First-principles data

We ran r2SCAN meta-GGA on CdGa₄Sb₄Se in R3m and found that its high-frequency dielectric constant ε_∞ (r2SCAN) is 12.62.